LaPrV2O6 (space group P4/mmm) by CHGNet 0.3.0 (machine-learned potential) => conventional cell volume (Z = 1) 123.4 Å³, volume per atom 12.34 Å³
TiAsH (space group F-43m, #216) by HSE12 => conventional cell volume (Z = 4) 187.2 Å³, volume per atom 15.60 Å³
Ba2CeO4 (space group Imma) by r2SCAN meta-GGA => conventional cell volume (Z = 4) 585.2 Å³
niobium tungsten oxide NbW<sub>3</sub>O<sub>8</sub> (space group Cmmm, #65) by DFT (PBEsol) => conventional cell volume (24 atoms) 269.5 Å³